With Stillinger-Weber (force field), we obtain for tetragonal Cd4 S1 Se1 Te2 (I-4) a cell volume of 478.2 Å³ and a number of formula units Z of 2.

Calculations on BaMg$_3$Pt$_2$ (P6/mmm) with r2SCAN yield a cell volume of 135.6 Å³ and a number of atoms in the cell of 6.

With r2SCAN, we obtain for CsCl-type MgPd (Pm$\bar{3}$m) a cell volume of 31.46 Å³ and a number of atoms in the cell of 2.

With PBEsol, we obtain for Mn2Sn (I4/mmm) a cell volume (6 atoms) of 85.49 Å³ and a volume per atom of 14.25 Å³.